Crystal & Symmetry & Case & Method & Lattice thermal conductivity (κ$_{l}$) along [100] [W m⁻¹ K⁻¹] & κ$_{L}$ along b [W m⁻¹ K⁻¹] & Phonon thermal conductivity parallel to c [W m⁻¹ K⁻¹] \\
\hline
F$_{6}$InSc & R-3 & 300 K & r²SCAN & 2.8 & 2.8 & 4.0 \\
Be2SnGeP4 & I-4 & at 600 K & r²SCAN & 19 & 19 & 16 \\